Sr5SeS4 (space group C2/m), S vacancy, site 4i at 0.4 0 0.1; DD-RSH-CAM (remark: further charges may be stable); transition level above valence band (+2/+1) 2.09 eV; transition level below conduction band (+2/+1) 1.98 eV; transition level above valence band (+1/0) 3.24 eV; transition level below conduction band (+1/0) 0.83 eV
trigonal TiTe₂ (space group #165); r2SCAN+rVV10; density 5.79 g/cm³; energy above competing phases 23 meV/atom; cohesive energy 4.12 eV/atom; states at Fermi level 0.44 per eV per atom [observed: TiTe2 (P-3m1): density = 6.24 g/cm³, cohesive energy = 3.84 eV per atom (heats of formation)]
Sm3GaS6 (space group Pnnm), (010) surface; r²SCAN (remark: 4f levels left out); surface ionization energy 6.04 eV
tetragonal Ni₆AlGe (space group #123); r²SCAN; elastic constant (C11) 305 GPa; elastic constant (C12) 162 GPa; elastic constant (C13) 160 GPa; elastic constant (C33) 304 GPa; elastic constant (C44) 133 GPa; elastic constant (C66) 136 GPa
monoclinic Zn₁₆Si₁₆Sb₃₁N (space group #5), (010) slab; r²SCAN (remark: may be polar); surface energy 0.70 J/m²
Ta2Nb3 (space group C2/m); r²SCAN; electrons per atom (filled shells, Ta 5d) 3.9; band centre from the Fermi level (filled shells, Ta 5d) -1.70 eV; electrons per atom (filled shells, Nb 4d) 4.3; band centre from the Fermi level (filled shells, Nb 4d) -1.66 eV
amorphous Si₀.₅₈C₀.₄₂ (ρ = 2.380 g/cm³); r2SCAN with HSE06's shift (remark: a learned potential made the glass; this method failed a lab check: refractive index); refractive index at 633 nm 3.160
tetragonal Sr₂GaO₃Cl (space group #129); HSE; calculated least direct gap 4.74 eV; calculated band gap with spin-orbit coupling 4.15 eV